When Co<sub>3</sub>Pd<sub>2</sub>Ni<sub>3</sub> (No. 47) is calculated with r2SCAN, the cell volume V is 95.50 Å³, the number of atoms in the cell is 8 and the volume per atom is 11.94 Å³.
When Ga<sub>6</sub>P<sub>4</sub>SbAs (No. 8) is calculated with PET-OMAD-S+D3(BJ) (machine-learned potential), the cell volume V (24 atoms) is 505.5 Å³.
We ran PBEsol on Zr2Ge (I4/mcm) and found that its cell volume V is 233.2 Å³, its number of atoms in the cell is 12 and its volume per atom is 19.43 Å³.
We ran r2SCAN+D3(BJ)+SOC on TaRh2Zn (I4/mmm) and found that its cell volume V is 114.4 Å³ and its number of atoms in the cell is 8.
When NaSiON (Pca21) is calculated with r2SCAN, the cell volume V (Z = 4) is 184.2 Å³ and the volume per atom is 11.51 Å³.
When TiMoNi (Fmmm) is calculated with PBEsol, the cell volume V (24 atoms) is 333.9 Å³.
When BaAs (P-62m) is calculated with r2SCAN, the cell volume V (Z = 6) is 436.5 Å³.
We ran MACE-MPA-0 (machine-learned potential) on Ga$_{2}$InAlO$_{6}$ (R3) and found that its cell volume V (hexagonal axes) is 310.4 Å³, its number of formula units Z is 3 and its volume per atom is 10.35 Å³.
When ordered Sn<sub>0.75</sub>Ge<sub>0.25</sub> (No. 115) is calculated with PBE, the cell volume V (4 atoms) is 132.8 Å³ and the volume per atom is 33.19 Å³.
We ran optB88-vdW on Hg<sub>5</sub>Se<sub>4</sub>Te (No. 44) and found that its cell volume V is 646.4 Å³, its number of formula units Z is 2 and its volume per atom is 32.32 Å³.
When AgGa<sub>2</sub>Si<sub>2</sub>As<sub>5</sub> (No. 9) is calculated with r2SCAN, the cell volume V is 895.6 Å³ and the number of atoms in the cell is 40.
We ran SevenNet-0+D3(BJ) (machine-learned potential) on LuVO<sub>4</sub> (lutetium orthovanadate) (No. 63) and found that its cell volume V (Z = 4) is 342.3 Å³.
We ran HSE06 on Ir<sub>2</sub>SbAsS<sub>2</sub> (No. 4) and found that its cell volume V is 207.0 Å³ and its number of atoms in the cell is 12.
When distorted 1T-niobium ditelluride is calculated with SCAN+rVV10, the cell volume V is 469.9 Å³, the number of formula units Z is 6 and the volume per atom is 26.11 Å³.
We ran PBEsol on CoCuAl<sub>4</sub> (No. 123) and found that its cell volume V is 91.28 Å³ and its number of formula units Z is 1.
When Ni<sub>2</sub>CrSe<sub>4</sub> (No. 74) is calculated with r2SCAN, the cell volume V (Z = 4) is 523.9 Å³ and the volume per atom is 18.71 Å³.